formula  space group  functional  result
cubic PbF2 (111)/cubic CdS (111)A heterostructure, lattice match 2  -  r2SCAN+rVV10 with HSE06 band edges  valence offset (film less substrate) -1.80 eV; conduction offset (film less substrate) 1.52 eV
CaCo2B2N  I4/mmm  r²SCAN  permittivity at 633 nm (ε1) -0.88; permittivity at 633 nm (ε2) 21
ZnIn2S4  P63mc  r2SCAN+rVV10 and r2SCAN  electron Frohlich coupling 0.529; electron polaron binding 18 meV; electron polaron mass 0.18 m_e
AgClO4·H2O  Pbca  r2SCAN+rVV10  hole density of states mass 8.3 m_e; effective density of valence states at 300 K 6e+20 per cm³; distance to the next valence band 0.00 eV